Simulation summary

According to r2SCAN+U, CuNiO5S [C2/c] has a maximum altermagnetic spin splitting of 0.42 eV, an average AM spin splitting of 0.078 eV and an energy of the lowest non-altermagnetic order relative to the lowest altermagnetic order of 4.2 meV per magnetic atom.
According to r2SCAN+U, NiSnO4H2 [Fdd2] has a maximum altermagnetic spin splitting of 0.16 eV, an average AM spin splitting of 0.030 eV and an energy of the lowest non-altermagnetic order relative to the lowest altermagnetic order of 0.8 meV per magnetic atom.